First-principles data

r2SCAN gives Co₇Nb₂ (Fmmm, No. 69) (evaluated at temperature T = 600 K) (remark: metallic, and in good metals electrons carry most of the heat; the lattice part leaves out scattering by electrons, so may be too high) a lattice thermal conductivity of 5.0 W/(m·K), an isotopically pure κph of 5.0 W/(m·K), a phonon thermal conductivity κph in grains of size 100 nm of 4.2 W/(m·K), a lattice thermal diffusivity of 1.5 mm²/s, a CV of 3.32 MJ/(m³ K) and a heat-capacity-weighted anharmonic phonon linewidth as a percentage of frequency of 1.5. r2SCAN predicts that IrInO₄ (P2/c, No. 13) (evaluated at temperature T = 600 K) has a lattice thermal conductivity of 6.2 W/(m·K), an isotopically pure κph of 6.2 W/(m·K), a phonon thermal conductivity κph in grains of size 100 nm of 4.5 W/(m·K), a lattice thermal diffusivity of 1.9 mm²/s, a CV of 3.26 MJ/(m³ K) and a heat-capacity-weighted anharmonic phonon linewidth as a percentage of frequency of 2.6. r2SCAN+U gives CrAlLa₂O₆ (C2/m, No. 12) (evaluated at temperature T = 600 K) a κL,a of 2.7 W/(m·K), a phonon thermal conductivity along b of 3.2 W/(m·K) and a lattice thermal conductivity along the c axis of 3.3 W/(m·K). r2SCAN gives Ag2CdGeS4 (Pna21) (at 300 K) a lattice thermal conductivity of 0.47 W/(m·K), an isotopically pure κph of 0.48 W/(m·K), a phonon thermal conductivity κph in grains of size 100 nm of 0.39 W/(m·K), a lattice thermal diffusivity of 0.29 mm²/s, a CV of 1.65 MJ/(m³ K) and a heat-capacity-weighted anharmonic phonon linewidth as a percentage of frequency of 5.5. r2SCAN predicts that Au₃Lu₃Sb₄ (I4̄3d, No. 220) (evaluated at temperature T = 300 K) has a lattice thermal conductivity of 0.96 W/(m·K), an isotopically pure κph of 1.0 W/(m·K), a phonon thermal conductivity κph in grains of size 100 nm of 0.70 W/(m·K), a lattice thermal diffusivity of 0.56 mm²/s, a CV of 1.72 MJ/(m³ K) and a heat-capacity-weighted anharmonic phonon linewidth as a percentage of frequency of 1.9. r2SCAN+rVV10 predicts that AlScBa₂Te₅ (Cmc2₁, No. 36) (evaluated at temperature T = 300 K) has a lattice thermal conductivity of 1.4 W/(m·K), an isotopically pure κph of 1.4 W/(m·K), a phonon thermal conductivity κph in grains of size 100 nm of 1.1 W/(m·K), a lattice thermal diffusivity of 1.2 mm²/s, a CV of 1.16 MJ/(m³ K) and a heat-capacity-weighted anharmonic phonon linewidth as a percentage of frequency of 1.7. r2SCAN+U gives Mn₂Ba₂O₅ (Pbam, No. 55) (evaluated at temperature T = 600 K) a κL,a of 2.9 W/(m·K), a phonon thermal conductivity along b of 2.8 W/(m·K) and a lattice thermal conductivity along the c axis of 3.9 W/(m·K). r2SCAN gives MgTa2O6 (P321) (at 600 K) a lattice thermal conductivity of 3.7 W/(m·K), an isotopically pure κph of 3.7 W/(m·K), a phonon thermal conductivity κph in grains of size 100 nm of 2.8 W/(m·K), a lattice thermal diffusivity of 1.1 mm²/s, a CV of 3.45 MJ/(m³ K) and a heat-capacity-weighted anharmonic phonon linewidth as a percentage of frequency of 3.7.